First-principles data

According to HSE, tetragonal Sr₃Ru₂O₇ (+2% biaxial strain in the (110) plane, other dimensions held) has a calculated band gap of 0.0 eV. According to HSE, AgCuGa₂Se₄ (No. 121) has a calculated band gap of 0.9 eV. At the HSE level, Y2GeWO8 (I-4) shows a calculated band gap of 4.6 eV. At the HISS level, TaMo6 (R-3m) shows a calculated band gap of 0.0 eV.